Q: What does DFT-r2SCAN give for Sc2Ti3Si4 (P2_1/c, No. 14)?
A: The Sc 3d partial density of states at the Fermi level per eV per Sc atom is 0.77, the Ti 3d partial density of states at the Fermi level per eV per Ti atom is 1.31 and the Si 3p partial density of states at the Fermi level per eV per Si atom is 0.093.

Task: estimate the DFT-r2SCAN result for Ti3CrCo2 (Cmmm).
Answer: Ti 3d partial density of states at the Fermi level per eV per Ti atom 0.66, Cr 3d partial density of states at the Fermi level per eV per Cr atom 1.10 and Co 3d partial density of states at the Fermi level per eV per Co atom 0.34

Task: estimate the DFT-r2SCAN result for Th3Ga2 (P4/mbm, No. 127).
Answer: Th 6d partial density of states at the Fermi level per eV per Th atom 1.08, Th 5f partial density of states at the Fermi level per eV per Th atom 0.25, Ga 4s partial density of states at the Fermi level per eV per Ga atom 0.023 and Ga 4p partial density of states at the Fermi level per eV per Ga atom 0.35

Q: What does DFT-r2SCAN give for La2Pt4GaGe3 (P-4m2)?
A: The Ge 4p partial density of states at the Fermi level per eV per Ge atom is 0.40.

Task: estimate the DFT-r2SCAN result for Ba2Ru2Ge2N (C2/m, No. 12).
Answer: Ba 5d partial density of states at the Fermi level per eV per Ba atom 0.32, Ru 4d partial density of states at the Fermi level per eV per Ru atom 0.59, Ge 4s partial density of states at the Fermi level per eV per Ge atom 0.014, Ge 4p partial density of states at the Fermi level per eV per Ge atom 0.26 and N 2p partial density of states at the Fermi level per eV per N atom 0.21

Q: What does DFT-r2SCAN give for Sc2Fe2GeSiC (Cm, No. 8)?
A: The Sc 3d partial density of states at the Fermi level per eV per Sc atom is 0.48, the Fe 3d partial density of states at the Fermi level per eV per Fe atom is 0.50, the Ge 4s partial density of states at the Fermi level per eV per Ge atom is 0.013, the Ge 4p partial density of states at the Fermi level per eV per Ge atom is 0.23, the Si 3p partial density of states at the Fermi level per eV per Si atom is 0.22 and the C 2p partial density of states at the Fermi level per eV per C atom is 0.14.

Q: What does r2SCAN+rVV10 give for La4Y3S8 (C2/m, No. 12)?
A: The La 5d partial density of states at the Fermi level per eV per La atom is 0.64, the La 4f partial density of states at the Fermi level per eV per La atom is 0.13, the Y 4d partial density of states at the Fermi level per eV per Y atom is 0.62 and the S 3p partial density of states at the Fermi level per eV per S atom is 0.063.

Task: estimate the DFT-r2SCAN result for NpCoGe2 (Cmcm, No. 63).
Answer: Np 6d partial density of states at the Fermi level per eV per Np atom 0.37, Np 5f partial density of states at the Fermi level per eV per Np atom 0.56, Co 3d partial density of states at the Fermi level per eV per Co atom 0.76, Ge 4s partial density of states at the Fermi level per eV per Ge atom 0.031 and Ge 4p partial density of states at the Fermi level per eV per Ge atom 0.22

Task: estimate the DFT-r2SCAN result for La3Pt4Ga4 (Immm, No. 71).
Answer: La 5d partial density of states at the Fermi level per eV per La atom 0.70, La 4f partial density of states at the Fermi level per eV per La atom 0.082, Pt 5d partial density of states at the Fermi level per eV per Pt atom 0.15, Ga 4s partial density of states at the Fermi level per eV per Ga atom 0.037 and Ga 4p partial density of states at the Fermi level per eV per Ga atom 0.36

Q: What does DFT-r2SCAN give for Pd5In2Bi (I4/mmm, No. 139)?
A: The Pd 4d partial density of states at the Fermi level per eV per Pd atom is 0.27, the In 5s partial density of states at the Fermi level per eV per In atom is 0.082, the In 5p partial density of states at the Fermi level per eV per In atom is 0.27, the Bi 6s partial density of states at the Fermi level per eV per Bi atom is 0.061 and the Bi 6p partial density of states at the Fermi level per eV per Bi atom is 0.52.

Task: estimate the r2SCAN+U result for Ba2NiRuO6 (P6_3/mmc, No. 194).
Answer: Ba 5d partial density of states at the Fermi level per eV per Ba atom 0.032, Ni 3d partial density of states at the Fermi level per eV per Ni atom 0.073, Ru 4d partial density of states at the Fermi level per eV per Ru atom 0.99 and O 2p partial density of states at the Fermi level per eV per O atom 0.30

Task: estimate the DFT-r2SCAN result for Ba6Pt2Ag (R3, No. 146).
Answer: Ba 5d partial density of states at the Fermi level per eV per Ba atom 0.84, Pt 5d partial density of states at the Fermi level per eV per Pt atom 0.071 and Ag 4d partial density of states at the Fermi level per eV per Ag atom 0.016

Q: What does DFT-r2SCAN give for Sc8Ge3Se4S (R-3m, No. 166)?
A: The Sc 3d partial density of states at the Fermi level per eV per Sc atom is 0.42, the Ge 4s partial density of states at the Fermi level per eV per Ge atom is 0.001, the Ge 4p partial density of states at the Fermi level per eV per Ge atom is 0.077, the Se 4p partial density of states at the Fermi level per eV per Se atom is 0.046 and the S 3p partial density of states at the Fermi level per eV per S atom is 0.035.

Q: What does DFT-r2SCAN give for MgPd3Al3 (R-3m, No. 166)?
A: The Pd 4d partial density of states at the Fermi level per eV per Pd atom is 0.23 and the Al 3p partial density of states at the Fermi level per eV per Al atom is 0.50.

Task: estimate the DFT-r2SCAN result for TaNiRuRh (Pmmm, No. 47).
Answer: Ta 5d partial density of states at the Fermi level per eV per Ta atom 0.23, Ni 3d partial density of states at the Fermi level per eV per Ni atom 0.71, Ru 4d partial density of states at the Fermi level per eV per Ru atom 0.99 and Rh 4d partial density of states at the Fermi level per eV per Rh atom 0.80

Task: estimate the DFT-r2SCAN result for NpAgSb2 (P4/nmm, No. 129).
Answer: Np 6d partial density of states at the Fermi level per eV per Np atom 0.12, Np 5f partial density of states at the Fermi level per eV per Np atom 0.20, Ag 4d partial density of states at the Fermi level per eV per Ag atom 0.016, Sb 5s partial density of states at the Fermi level per eV per Sb atom 0.015 and Sb 5p partial density of states at the Fermi level per eV per Sb atom 0.14